Ba2 Cu1 Nb1 O6 (I4/mmm) was studied in r²SCAN, where its unit cell volume (Z = 2) equals 271.8 Å³.
As4 Ni1 Pt1 (P2$_1$/c) was studied in GGA-PBEsol, where its unit cell volume (12 atoms) equals 200.4 Å³.
Within PBE+D3(BJ), Mo3 Se3 Te5 Zr1 (Pm) is found to have a unit cell volume of 278.5 Å³ and a number of atoms in the cell of 12.
Within r²SCAN, Au4B (R-3m) is found to have a unit cell volume (hexagonal axes, Z = 6) of 489.4 Å³.